Simulation summary

TiF (R-3m), sheet, 4 layers
functional: PBEsol+DMFT
coefficient of the T-linear term in the electronic heat capacity: 1.686 mJ/(mol K²)

La4Y3ScS8 (R-3m, rhombohedral)
functional: r2SCAN
energy above the convex hull: 17 meV atom⁻¹
E_coh: 5.80 eV atom⁻¹
density of states at the Fermi level: 0.48 per eV per atom
Sommerfeld parameter γ from the bare DOS at EF: 18.1 mJ/(mol K²)
density ρ: 5.12 g/cc

Ba2(O2)F2 (C2/m, monoclinic)
functional: r2SCAN, harmonic, at constant volume
CV(298 K) from r2SCAN harmonic phonons: 133.8 J/(mol K)

Sc3Ir4Al8 (Fm-3m, cubic)
functional: r2SCAN
energy above the convex hull: 0.0 meV atom⁻¹
E_coh: 5.60 eV atom⁻¹
density of states at the Fermi level: 0.47 per eV per atom
Sommerfeld parameter γ from the bare DOS at EF: 16.7 mJ/(mol K²)
density ρ: 7.91 g/cc
ΔHf (incl. SOC): -0.979 eV atom⁻¹

B2 ScRu
functional: PBEsol+DMFT
coefficient of the T-linear term in the electronic heat capacity: 4.150 mJ/(mol K²)

IrGa2 (Fm-3m)
functional: a learned potential, harmonic, on a structure that the potential relaxed and DFT didn't
first phononic band gap edge ratio from a machine-learned interatomic potential (upper/lower, 1 when there is no gap): 1
MLIP zero-point energy E_ZPE: 26.3 meV atom⁻¹
harmonic lattice entropy at 298 K from ML force field phonons: 114.6 J/(mol K)

Ni5Ga2Al (I4/mmm, tetragonal)
functional: r2SCAN
energy above the convex hull: 58 meV atom⁻¹
E_coh: 4.44 eV atom⁻¹
density of states at the Fermi level: 0.50 per eV per atom
Sommerfeld parameter γ from the bare DOS at EF: 9.52 mJ/(mol K²)
density ρ: 8.33 g/cc

Ti2MoC3 (Pnma, orthorhombic)
functional: r2SCAN
energy above the convex hull: 78 meV atom⁻¹
E_coh: 6.99 eV atom⁻¹
density of states at the Fermi level: 0.28 per eV per atom
Sommerfeld parameter γ from the bare DOS at EF: 3.96 mJ/(mol K²)
density ρ: 6.21 g/cc

TaNiAs2 (Pnma, orthorhombic)
functional: r2SCAN
energy above the convex hull: 20 meV atom⁻¹
E_coh: 5.04 eV atom⁻¹
density of states at the Fermi level: 0.33 per eV per atom
Sommerfeld parameter γ from the bare DOS at EF: 3.08 mJ/(mol K²)
density ρ: 10.53 g/cc
ΔHf (incl. SOC): -0.452 eV atom⁻¹

Sr2CuGe3 (Fmmm, orthorhombic)
functional: r2SCAN
energy above the convex hull: 0.0 meV atom⁻¹
E_coh: 3.80 eV atom⁻¹
density of states at the Fermi level: 0.13 per eV per atom
Sommerfeld parameter γ from the bare DOS at EF: 1.86 mJ/(mol K²)
density ρ: 5.29 g/cc

NbPd2Ge3 (Pmc2_1, orthorhombic)
functional: r2SCAN
energy above the convex hull: 26 meV atom⁻¹
E_coh: 4.78 eV atom⁻¹
density of states at the Fermi level: 0.36 per eV per atom
Sommerfeld parameter γ from the bare DOS at EF: 5.10 mJ/(mol K²)
density ρ: 8.83 g/cc

Dy2NiSn6 (Cmmm, orthorhombic)
functional: r2SCAN
remark: 4f levels left out
energy above the convex hull: 0.0 meV atom⁻¹
density of states at the Fermi level: 0.32 per eV per atom
Sommerfeld parameter γ from the bare DOS at EF: 6.75 mJ/(mol K²)
density ρ: 8.42 g/cc
ΔHf (incl. SOC): -0.489 eV atom⁻¹